{"compound": "Nb2VRu", "space_group": "P4/mmm", "method": "DFT (r2SCAN)", "formation energy from the elements [eV/atom]": -0.3}
{"compound": "Ba2PdCu3Sb4", "space_group": "P-4m2", "method": "DFT (r2SCAN)", "ρλ along the worst axis [×10⁻¹⁶ Ω m²]": 45.6}
{"compound": "Sc3MnIr4", "space_group": "P4/mmm", "method": "DFT (r2SCAN)", "mean Sc Bader volume [Å3]": 9.3, "mean Mn Bader volume [Å3]": 10.1, "mean Ir Bader volume [Å3]": 22.4}
{"compound": "HgGa2S2", "space_group": "Pnnm", "method": "r²SCAN+rVV10", "density ρ [g/cc]": 6.06, "energy above the lowest-energy combination of other phases [meV per atom]": 21, "atomization energy per atom [eV/atom]": 3.19}
{"compound": "Ag16Zn8FeSn7Te8S24", "space_group": "Cm", "method": "r²SCAN+rVV10", "shear modulus [GPa]": 16, "Young's modulus E [GPa]": 44}
{"compound": "Ni3Si", "space_group": "Pm-3m", "method": "hybrid DFT (HSE06)", "softest optical mode frequency at q = 0 (negative if unstable) [cm-1]": 207.4}
{"compound": "Cs3NaPb4", "space_group": "Cmcm", "system": "(110) surface, ending in 2 Cs over Pb", "method": "DFT (r2SCAN)", "γ_surf [J m-2]": 0.2}
{"compound": "InN", "space_group": "F-43m", "system": "N vacancy", "method": "r²SCAN with HSE06 band edges", "(+/0) thermodynamic transition level above the valence band edge [eV]": 0.46, "(+/0) thermodynamic transition level below the conduction band edge [eV]": 0.01}
{"compound": "PaUSbN2", "space_group": "I4mm", "method": "DFT (r2SCAN)", "local magnetic moment on Pa [μ_B]": 0.10, "local magnetic moment on U [μ_B]": 1.61, "local magnetic moment on Sb [μ_B]": -0.09, "local magnetic moment on N [μ_B]": -0.05}
{"compound": "luberoite (Pt5Se4)", "system": "(Pt_Se + Se_Pt) defect complex, charge: 0", "method": "DFT (r2SCAN)", "E_f (close antisite pair) [eV]": 2.16}
{"compound": "CsYTe4", "space_group": "I4/mcm", "method": "r²SCAN+rVV10", "net spin moment [Bohr magnetons per atom]": 0.0}
{"compound": "Mg4P6ON12", "space_group": "I-43m", "system": "(211) face, terminated by a half-occupied layer of N, with N beneath and, on the other side, terminated by a half-occupied layer of N, with 2 P beneath", "method": "DFT (r2SCAN)", "avg. surface energy γ_s [J m-2]": 2.23, "mean tensile surface stress τ (in-plane average) [N/m]": 0.3}